{"formula": "amorphous Si63B19P10La8 oxide", "xc": "r²SCAN+rVV10", "remark": "a learned potential made the glass", "longitudinal acoustic (LA) sound velocity v_LA [km s⁻¹]": 4.77, "transverse speed of sound [km s⁻¹]": 2.84}
{"formula": "La2GeMoO8", "sg": "I-4", "xc": "DFT-r2SCAN", "hole effective mass m_h* in the (001) plane [m₀]": 5.5, "hole effective mass along [001] [m₀]": 5.9}
{"formula": "K2UTe3O12", "sg": "R-3m", "xc": "DFT-r2SCAN", "formation enthalpy [eV per atom]": -1.74}
{"formula": "Pb2GeO4 (lead orthogermanate)", "sg": "I4/mmm", "xc": "DFT (LDA)", "remark": "without LO-TO splitting", "ω_max(Γ) [cm-1]": 629}
{"formula": "CaZn2In", "sg": "P4/mmm", "case": "in the CaAu2In lattice", "xc": "MS2", "theoretical bandgap energy [eV]": 0.00}
{"formula": "Mg3SnCl8", "sg": "R-3m", "xc": "r²SCAN with spin–orbit coupling", "spin-splitting energy ΔE (VB) [meV]": 0.00, "spin-splitting parameter α of the valence band [eV Å]": 0.00, "spin splitting Δ_CB [meV]": 0.00, "linear spin-splitting coefficient of the conduction band [eV Å]": 0.00}
{"formula": "cubic zirconium oxysulfide", "case": "Nb substitutional on Zr (Nb_Zr)", "xc": "DFT-HSE06", "donor level (0/+1) above E_v [eV]": 2.08, "donor level (0/+1) below E_c [eV]": 1.46, "acceptor level (-1/0) above E_v [eV]": 2.57, "acceptor level (-1/0) below E_c [eV]": 0.97}
{"formula": "Bi2Ga4O9", "sg": "Pbam", "case": "(010)-oriented surface, top layer Bi (out of BiGa), then 2 O, Ga (out of BiGa), O, O, Ga2O, O, O, BiGa, 2 O, 2 O, BiGa and O, from the bulk band edges", "xc": "DFT-r2SCAN", "surface ionisation energy [eV]": 6.24}
{"formula": "stannite copper zinc germanium selenide", "xc": "MACE-MPA-0 (machine-learned potential)", "lowest zone-centre optic mode frequency (negative when imaginary) [cm-1]": 61.57}
{"formula": "TaGa2", "sg": "I41/amd", "xc": "DFT-r2SCAN", "rigidity modulus [GPa]": 71, "Young's modulus E [GPa]": 183}
{"formula": "ScMgZrRu", "sg": "P4mm", "xc": "DFT-r2SCAN", "electronic DOS at the Fermi energy [per eV per atom]": 0.45}
{"formula": "Y2MgPd9", "sg": "P4/mmm", "xc": "DFT-r2SCAN", "electronic DOS at the Fermi energy [per eV per atom]": 0.73}
{"formula": "Ti4AuGaC2", "sg": "P-6m2", "case": "neutral vacant Ti site (Va_Ti) (site 2 of 2), 32-atom simulation cell", "xc": "v2-sregTM", "remark": "doubtful: the average over energy may be far from the value at the Fermi level itself, and can even change the other way", "average DOS within approximately ±0.4 eV of the Fermi level [states/eV per atom]": 0.576}
{"formula": "KAuSe2", "sg": "P4/mbm", "xc": "r²SCAN+rVV10", "ρ [g/cm3]": 6.09, "signed distance to the hull of all other phases (positive above) [meV per atom]": -54, "crystal binding energy relative to isolated atoms [eV per atom]": 3.22}
{"formula": "ordered Hf0.25Ti0.25Zr1.5Pd", "sg": "I4mm", "xc": "PET-OMat-S (machine-learned potential)", "polycrystalline shear modulus in the Voigt-Reuss-Hill approximation [GPa]": 36.50, "E_VRH [GPa]": 99.31, "ω_max(Γ) of the simulation cell [cm-1]": 220.3, "mixing energy relative to HfZr3Pd2 and TiZr3Pd2 in the P4mm structure [meV per atom]": 3.167, "Poisson's ratio (Voigt–Reuss–Hill average)": 0.360, "longitudinal sound speed in the polycrystalline material [km s⁻¹]": 4.447}
{"formula": "ZnS", "sg": "P3m1", "xc": "DFT-r2SCAN", "density-of-states mass of conduction electrons [m₀]": 0.20, "CB effective density of states at 300 K [cm⁻³]": 2.3e+18, "gap to the next-higher conduction band [eV]": 0.02, "m_h* [m₀]": 1.3, "valence band DOS mass [m₀]": 1.8, "effective density of states for holes at T = 300 K [cm⁻³]": 6.2e+19, "lab value": "ZnS (phase not stated): hole mass 0.59 m_e"}